hybrid DFT (HSE06) gives Ga<sub>7</sub>AsN<sub>8</sub> [Cmc2<sub>1</sub>] (carriers: electrons) an electron mass in HSE06, in the lightest direction of 0.26 mₑ, an assured density-of-states mass of the electrons in HSE06 of 1.56 mₑ, a complexity factor of the electrons in HSE06 of 3.7, an assured complexity factor of the electrons in HSE06 of 3.7, a least vertical distance from the electrons' band to the next, near its edge, in HSE06 of 0.30 eV and a least vertical distance from the electrons' band to the next, near its edge, in HSE06, up to 5 eV of 0.30 eV.